Task: estimate the r2SCAN+rVV10 result for AuGaTe2 in I-42d, no. 122.
Answer: magnetic moment 0.00 Bohr magnetons per atom

Task: estimate the r2SCAN result for Na2AgSbS4 in I-42m, no. 121.
Answer: magnetic moment 0.00 Bohr magnetons per atom

Q: What does r2SCAN+rVV10 give for CsMnIO6 in P312, no. 149?
A: The magnetic moment is 0.00 Bohr magnetons per atom.

Q: What does r2SCAN give for Rb2SrMgI6 in Cmc2_1, no. 36?
A: The magnetic moment is 0.00 Bohr magnetons per atom.

Task: estimate the r2SCAN result for Nb2C in Pnma, no. 62.
Answer: magnetic moment 0.00 Bohr magnetons per atom

Q: What does r2SCAN+U give for CaLa2NiO6 in Cmc21?
A: The magnetic moment is 0.40 Bohr magnetons per atom.

Q: What does r2SCAN give for SrPd2Ag3 in P6/mmm?
A: The magnetic moment is 0.00 Bohr magnetons per atom.

Task: estimate the r2SCAN+rVV10 result for Na2PtS2 in Cmc21.
Answer: magnetic moment 0.00 Bohr magnetons per atom

Task: estimate the PBE result for Li3Bi in Pm-3n, no. 223.
Answer: magnetic moment 0.00 Bohr magnetons per atom

Q: What does r2SCAN give for Rb2UTiO6 in R3m, no. 160?
A: The magnetic moment is 0.00 Bohr magnetons per atom.

Q: What does PBE give for Ba2LuUO6 in Fm-3m?
A: The magnetic moment is 0.10 Bohr magnetons per atom.

Task: estimate the r2SCAN result for Sc2P3 in Pmn2_1, no. 31.
Answer: magnetic moment 0.00 Bohr magnetons per atom

Task: estimate the r2SCAN+rVV10 result for AcICl3 in P2_1/m, no. 11.
Answer: magnetic moment 0.00 Bohr magnetons per atom

Q: What does r2SCAN give for TiVP2 in Pnnm, no. 58?
A: The magnetic moment is 0.00 Bohr magnetons per atom.

Task: estimate the r2SCAN result for Ca(BrO3)2 in Fdd2, no. 43.
Answer: magnetic moment 0.00 Bohr magnetons per atom

Task: estimate the HSE06 result for Rb2BaAs2 in P63/mmc.
Answer: magnetic moment 0.00 Bohr magnetons per atom